Computed values

When Hf3PtAu2Zn3 (P-62m) is calculated with r2SCAN (remark: metallic, and in good metals electrons carry most of the heat), the bulk over shear modulus is 3.02, the longitudinal sound speed is 3.99 km/s, the transverse sound speed is 1.91 km/s, the mean sound speed is 2.15 km/s, the Debye temperature is 246 K and the minimum lattice thermal conductivity is 0.64 W/(m K).
When olivine-type lithium manganese arsenate is calculated with r2SCAN+U, the bulk over shear modulus is 2.02, the longitudinal sound speed is 5.80 km/s, the transverse sound speed is 3.16 km/s, the mean sound speed is 3.53 km/s, the Debye temperature is 464 K and the minimum lattice thermal conductivity is 1.3 W/(m K).
When Y4Ge3 (I-43d) is calculated with r2SCAN (remark: metallic, and in good metals electrons carry most of the heat), the bulk over shear modulus is 1.55, the longitudinal sound speed is 4.92 km/s, the transverse sound speed is 2.90 km/s, the mean sound speed is 3.21 km/s, the Debye temperature is 328 K and the minimum lattice thermal conductivity is 0.70 W/(m K).
We ran r2SCAN on Y3RhGa3Ge2 (P-62m) (remark: metallic, and in good metals electrons carry most of the heat) and found that its bulk over shear modulus is 1.50, its longitudinal sound speed is 5.15 km/s, its transverse sound speed is 3.06 km/s, its mean sound speed is 3.39 km/s, its Debye temperature is 375 K and its minimum lattice thermal conductivity is 0.86 W/(m K).